When holes in PbUO4 (space group Pbcm) is calculated with HSE06+SOC, the thermopower S with 1e+18 carriers/cm³ at 900 K is 624 uV/K, the thermopower S with 1e+19 carriers/cm³ at 900 K is 426 uV/K, the thermopower S with 1e+20 carriers/cm³ at 900 K is 233 uV/K and the thermopower S with 1e+21 carriers/cm³ at 900 K is 73 uV/K.

We ran hybrid DFT (HSE06) on CsErS2 (space group P63/mmc) (remark: 4f levels left out) and found that its calculated energy gap is 3.07 eV.

When ReEr<sub>2</sub>B<sub>6</sub> (space group Pbam) is calculated with DFT (r2SCAN), the (ρλ)_max (worst transport axis) is 112 ×10⁻¹⁶ Ω m².

When V<sub>2</sub>OF<sub>5</sub> (space group P1) (at 600 K) is calculated with r2SCAN+U, the third-order force as a percentage of the second-order force for classical thermal displacements is 28, the percent 4-phonon contribution to τ⁻¹ of heat-carrying phonons is 17 and the coherence contribution to lattice thermal conductivity in percent is 21.

When GaZn<sub>2</sub>Ti<sub>3</sub> (space group Cmmm) is calculated with DFT (r2SCAN), the Ti 3d PDOS at E<sub>F</sub> (states/eV/Ti atom) is 0.68, the Zn 3d PDOS at E<sub>F</sub> (states/eV/Zn atom) is 0.012, the Ga 4s PDOS at E<sub>F</sub> (states/eV/Ga atom) is 0.006 and the Ga 4p PDOS at E<sub>F</sub> (states/eV/Ga atom) is 0.20.

When LaSr<sub>5</sub>Se<sub>6</sub> (space group C2/m) is calculated with r2SCAN+rVV10, the mean atomic volume is 29.8 Å³ per atom.

We ran r2SCAN+rVV10 on In<sub>2</sub>SiF<sub>6</sub> (space group Fmmm) and found that its calculated monolayer band gap is 4.30 eV and its calculated monolayer direct band gap is 4.37 eV.

We ran r2SCAN+rVV10 on PtSeS (space group P2<sub>1</sub>/m) and found that its rms displacement of Pt along the a axis at 298 K is 0.104 Å, its √⟨u_b²⟩ of Pt at 298 K is 0.059 Å, its Pt c-axis RMS displacement at 298 K is 0.062 Å, its rms displacement of Se along the a axis at 298 K is 0.103 Å, its √⟨u_b²⟩ of Se at 298 K is 0.072 Å and its Se c-axis RMS displacement at 298 K is 0.077 Å.

When NiCo<sub>5</sub> (space group Cm) is calculated with DFT (r2SCAN), the enthalpy of formation is 0.01 eV atom⁻¹.

We ran DFT (LDA) on Co<sub>3</sub>Zr (space group Pm-3m) (on the lattice of ZrIr3) and found that its magnetization M is 0.67 Bohr magnetons per atom.

We ran r2SCAN+rVV10 with HSE06 band edges on a substitutional O impurity at the As site in CuAu-I ordered GaInAs<sub>2</sub> and found that its ZPL energy for hole capture by the -1 charge state is 0.40 eV, its Franck–Condon shift for hole capture at charge -1 is 0.33 eV, its mean phonon energy ħω for hole capture at q = -1 is 18 meV, its lower bound to the Huang-Rhys S factor for hole capture at a centre in charge state -1 is 18.2 and its classical hole capture barrier (q = -1) is 0.00 eV.

We ran hybrid DFT (HSE06) on a substitutional Re impurity at the W site next to a substitutional O impurity at the S site in 2H-tungsten(IV) sulfide and found that its E(0/+) - E<sub>VBM</sub> is 0.98 eV and its donor ionization energy (0/+) is 0.53 eV.